Ni1 Rh2 S2 in Ibam was studied in DFT (r2SCAN), where its LSPR quality factor −ε′/ε″ (λ = 633 nm) equals 0.12, its fraction of incident sunlight absorbed by an opaque specimen equals 39 %, its VLT (10 nm film) equals 16 %, its hyperbolic bandwidth equals 0.00 eV and its average imaginary part of the interband relative permittivity (800–2500 nm) equals 45.
Ba3Ir4Zn4 in I-43m was studied in DFT (r2SCAN), where its LSPR quality factor −ε′/ε″ (λ = 633 nm) equals 0.42, its fraction of incident sunlight absorbed by an opaque specimen equals 42 %, its VLT (10 nm film) equals 30 % and its average imaginary part of the interband relative permittivity (800–2500 nm) equals 37.